DFT results

- Ni$_3$Cu$_2$Zn$_3$ [Immm]: DFT (r2SCAN) cell volume 185.9 Å³, number of formula units Z 2
- TaWRu2 [Pmmm]: DFT (PBEsol) volume of the conventional unit cell (Z = 1) 60.42 Å³, volume per atom 15.11 Å³
- LaIrAu [P-6m2]: PET-OMat-S (machine-learned potential) unit cell volume (3 atoms) 71.35 Å³
- RaCa(CO$_3$)F$_2$ [P6$_3$/mmc]: DFT (r2SCAN) volume of the conventional unit cell 225.9 Å³, number of formula units Z 2
- Zn(OH)$_2$·H$_2$O [P2$_1$/m]: r2SCAN+rVV10 volume of the unit cell (Z = 2) 135.2 Å³, volume per atom 8.450 Å³
- Li$_4$Sb$_3$Br$_3$ [Cm]: MACE-MPA-0 (machine-learned potential) volume of the conventional unit cell 616.0 Å³, number of atoms in the cell 20, volume per atom 30.80 Å³
- PbGe$_3$Se$_6$ [Pm]: r2SCAN+rVV10 volume of the unit cell 243.4 Å³, number of atoms in the cell 10
- zirconium germanate (ZrGeO$_4$) [Cmmm]: SevenNet-0 (machine-learned potential) unit-cell volume (12 atoms) 138.0 Å³
- Na$_3$PdIn$_3$O$_8$ [R$\bar{3}$m]: DFT (r2SCAN) unit-cell volume (hexagonal axes) 577.8 Å³, number of formula units Z 3
- stannite Cu$_2$CdSiTe$_4$ [I$\bar{4}$2m]: DFT (r2SCAN) conventional cell volume (Z = 2) 448.0 Å³
- HfGeTe$_4$ [Cm]: rev-vdW-DF2 unit-cell volume (48 atoms) 1555 Å³
- ScPb2TaO6 [P4/mbm]: SevenNet-0 (machine-learned potential) cell volume (Z = 2) 274.7 Å³